Simulation summary

Crystal; Space group; Theory; Result
AlCoNi2; F-43m; r2SCAN meta-GGA; "unscreened plasma energy of free electrons 6.54 eV; lowest plasmon 16.37 eV; plasmonic quality −ε1/ε2 at 633 nm 0.69; sunlight absorbed by an opaque piece 35 %; daylight through a 10 nm film 31 %; mean interband ε2 from 800 to 2500 nm 14"
AuPd2Y; P4/mmm; r2SCAN meta-GGA; "unscreened plasma energy of free electrons 3.32 eV; lowest plasmon 8.55 eV; sunlight absorbed by an opaque piece 45 %; daylight through a 10 nm film 22 %; width of hyperbolic range 0.00 eV; mean interband ε2 from 800 to 2500 nm 27"
Pd2BaH4; I4_1/a; r2SCAN meta-GGA; "unscreened plasma energy of free electrons 2.47 eV; least unscreened plasma energy over polarisations 2.19 eV; lowest plasmon 19.98 eV; plasmonic quality −ε1/ε2 at 633 nm 0.21; sunlight absorbed by an opaque piece 55 %; daylight through a 10 nm film 58 %"
Zn2LaGe2; I4/mmm; r2SCAN meta-GGA; "unscreened plasma energy of free electrons 5.20 eV; least unscreened plasma energy over polarisations 4.15 eV; lowest plasmon 13.97 eV; plasmonic quality −ε1/ε2 at 633 nm 0.02; sunlight absorbed by an opaque piece 42 %; daylight through a 10 nm film 21 %"
NiAuAs4; P21/c; r2SCAN meta-GGA; "unscreened plasma energy of free electrons 4.18 eV; least unscreened plasma energy over polarisations 4.07 eV; lowest plasmon 19.40 eV; sunlight absorbed by an opaque piece 41 %; daylight through a 10 nm film 13 %; width of hyperbolic range 0.00 eV"
Pd3Au2Al4; C2/m; r2SCAN meta-GGA; "unscreened plasma energy of free electrons 6.80 eV; least unscreened plasma energy over polarisations 5.91 eV; lowest plasmon 17.72 eV; plasmonic quality −ε1/ε2 at 633 nm 0.71; sunlight absorbed by an opaque piece 29 %; daylight through a 10 nm film 44 %"
Ga4Rh4Sr3; I-43m; r2SCAN meta-GGA; "unscreened plasma energy of free electrons 2.40 eV; lowest plasmon 6.28 eV; plasmonic quality −ε1/ε2 at 633 nm 0.52; sunlight absorbed by an opaque piece 43 %; daylight through a 10 nm film 41 %; mean interband ε2 from 800 to 2500 nm 36"
NbSiAs; P4/nmm; r2SCAN meta-GGA; "unscreened plasma energy of free electrons 2.26 eV; least unscreened plasma energy over polarisations 2.17 eV; lowest plasmon 20.55 eV; sunlight absorbed by an opaque piece 51 %; daylight through a 10 nm film 20 %; width of hyperbolic range 0.00 eV"